formula, symmetry, theory, result
Zn₂SnSiN₄, "Pmn2₁, no. 31", "HSE06 with spin-orbit coupling where it matters, at 300 K", valence-band DOS effective mass md* from HSE06 2.58 mₑ
CaMg2As2, P-3m1, "HSE06 with spin-orbit coupling where it matters, at 300 K", valence-band DOS effective mass md* from HSE06 0.45 mₑ
Li₄VO₄F, "Cc, no. 9", "HSE06 with spin-orbit coupling where it matters, at 300 K", valence-band DOS effective mass md* from HSE06 8.36 mₑ; conduction-band DOS effective mass from HSE06 13.15 mₑ